## ZrLa (space group Pbcm)
DFT (r2SCAN) results
real relative permittivity (n² − k²) at 633 nm: -9.1
ε_2 at 633 nm: 27

## Cs4IrH6 (space group R-3c)
r2SCAN+rVV10 results
real relative permittivity (n² − k²) at 633 nm: 1.7
ε_2 at 633 nm: 0.38

## AlAgLa (space group P-62m)
DFT (r2SCAN) results
real relative permittivity (n² − k²) at 633 nm: -2.7
ε_2 at 633 nm: 22

## ZnNi4 (space group R-3m)
DFT (r2SCAN) results
real relative permittivity (n² − k²) at 633 nm: -12
ε_2 at 633 nm: 21